SF₄ (No. 113) / HSE06+D3 / calculated band gap 6.96 eV
MgMnTi₂O₆ (No. 146) / PBEsol+DMFT at 600 K, paramagnetic / largest instantaneous local moment along one axis by DMFT 4.81 μB / paramagnet's largest lasting local moment along one axis by DMFT 4.79 μB / gap of the paramagnet by DMFT 2.73 eV
beta-CuSCN (No. 186), Cuᵢ defect / r2SCAN with HSE06 band edges / zero phonon line (hole capture at charge -2) 1.73 eV / relaxation energy (hole capture at charge -2) 0.13 eV / emission peak if radiative (hole capture at charge -2) 1.60 eV / emission width at 300 K (hole capture at charge -2) 0.19 eV
molybdenum/In₂AsP(110) interface / r2SCAN with HSE06 band edges (remark: this method failed a lab check: a barrier's change between two contacts on one III–V crystal; this method failed a lab check: a barrier's change between two nitrides or other such compounds on Si or Ge) / electron barrier -0.158 eV / hole barrier 0.908 eV
KCo2S2 (I4/mmm) / DFT (r2SCAN) / mean Bader charge (K) 0.82 e / mean Bader charge (Co) 0.66 e / mean Bader charge (S) -1.07 e
La₄IrPt (No. 12) / DFT (r2SCAN) / bulk modulus 38 GPa
Ge₂BiSbSe₅ (No. 8) / hybrid DFT (HSE06) (remark: doubtful: it includes the strain energy of another functional's geometry) / energy of mixing from Ge2Bi2Se5 and Ge2Sb2Se5 in the Cm structure -3.248 meV/atom
La₆Cu₆O₁₇ (No. 149) / hybrid DFT (HSE06) / calculated band gap 0.00 eV